{"formula": "Ca4MgSi2N6", "sg": "No. 70", "case": "C substitutional on N (C(N)), site 16f at 0.12 0.49 0.12", "xc": "DD-RSH-CAM", "E(0/+) - E_VBM [eV]": 0.29, "E_CBM - E(0/+) [eV]": 3.95, "E(-/0) - E_VBM [eV]": 1.73, "E_CBM - E(-/0) [eV]": 2.51}
{"formula": "Ru2IrCo3Ni2", "sg": "No. 47", "xc": "LDA", "computed energy gap [eV]": 0.00}
{"formula": "MgZnSe2", "sg": "Cm", "case": "N on Se's site, site 2a at 0.44 0 0.8, in the growth that favours it most", "xc": "r2SCAN+rVV10 with HSE06 band edges", "remark": "further charges may be stable", "formation energy for EF in the middle of the band gap [eV]": 1.49}
{"formula": "SrAu2F8", "sg": "I422", "xc": "r2SCAN", "maximum polar-mode LO frequency ωLO [cm-1]": 633}
{"formula": "HgTe (mercuric telluride)", "sg": "No. 154", "xc": "HSE06", "lowest ω_opt(Γ) (< 0 if imaginary) [cm-1]": 16.49}
{"formula": "Pt5Bi8I3", "sg": "No. 12", "xc": "r2SCAN+rVV10", "5d-projected electron count per Pt site in the occupied bands": 9.0, "band center ε_5d − EF of occupied Pt states [eV]": -3.46, "6s-projected electron count per Bi site in the occupied bands": 1.9, "band center ε_6s − EF of occupied Bi states [eV]": -10.77, "6p-projected electron count per Bi site in the occupied bands": 2.9, "band center ε_6p − EF of occupied Bi states [eV]": -3.23}
{"formula": "Ca2Ir4GaSi3", "sg": "No. 115", "xc": "vdW-DF3-opt2", "remark": "doubtful: it includes the strain energy of another functional's geometry", "formation energy per atom [eV per atom]": -0.84}
{"formula": "BaNi2Al9", "sg": "No. 191", "xc": "r2SCAN", "unscreened plasma energy of the conduction electrons [eV]": 4.12, "minimum Drude plasma frequency over polarization directions [eV]": 3.86, "energy of the lowest plasmon mode [eV]": 13.48, "negative of the ratio of the real to the imaginary part of the permittivity at 633 nm": 0.15, "solar-weighted absorptance of an optically thick sample [%]": 37, "luminous transmittance of a 10 nm thick film [%]": 13}
{"formula": "CsYbCl3", "sg": "No. 221", "xc": "r2SCAN+rVV10 and r2SCAN", "electron Fröhlich coupling constant": 3.53, "polaron binding energy for electrons [meV]": 65, "conduction-band polaron mass [m_0]": 0.81, "hole Fröhlich coupling constant": 15.8, "average LO phonon energy [meV]": 18}
{"formula": "TiTaC", "sg": "No. 2", "xc": "PBEsol", "calculated density [g/cm3]": 10.09, "decomposition energy (negative if stable) [meV per atom]": 32, "DOS(EF) [per eV per atom]": 0.57}
{"formula": "ScZrN2", "sg": "No. 123", "xc": "r2SCAN+rVV10", "density of states N(E) averaged over approximately EF ± 0.4 eV [states/eV per atom]": 0.219}
{"formula": "C20H30N8O8", "sg": "No. 2", "xc": "r2SCAN+rVV10", "elastic constant C24 [GPa]": -1.5, "elastic constant C25 [GPa]": 0.2, "elastic constant C26 [GPa]": -4.5, "elastic constant C34 [GPa]": -1.5, "elastic constant C35 [GPa]": -1.2, "elastic constant C36 [GPa]": 0.9}
{"formula": "RbRa2IO6", "sg": "R-3", "xc": "r2SCAN shifted to the HSE06 gap", "direct absorption onset at α = 1 μm⁻¹ [eV]": 5.24, "computed absorption onset relative to the band gap [eV]": 0.77, "direct absorption onset at α = 10 μm⁻¹ [eV]": 6.06, "optical absorption coefficient for vertical transitions at a wavelength of 589 nm [per μm]": 0.00, "ideal solar cell efficiency η (thickness L = 0.5 μm, direct absorption) [%]": 0.0}
{"formula": "brownmillerite Sr2In2O5", "sg": "No. 46", "case": "Cl substitutional on O (Cl(O)), site 8c at 0.14 0.08 0.44, in the growth that favours it most", "xc": "r2SCAN with HSE06 band edges", "remark": "further charges may be stable", "formation energy in the -1 charge state with the Fermi level at the valence band maximum [eV]": 3.89}
{"formula": "Mg2ZnSb2", "sg": "No. 156", "xc": "r2SCAN", "elastic constant C11 [GPa]": 92.3, "elastic constant C12 [GPa]": 37.3, "elastic constant C13 [GPa]": 24.1, "elastic constant C33 [GPa]": 87.8, "elastic constant C44 [GPa]": 13.2, "elastic constant C14 [GPa]": -4.4}
{"formula": "galenobismutite (PbBi2S4)", "xc": "HSE06", "computed minimum vertical gap between the valence and conduction bands [eV]": 1.64, "computed fundamental gap including spin–orbit effects [eV]": 1.07, "computed min. direct gap (incl. SOC) [eV]": 1.18}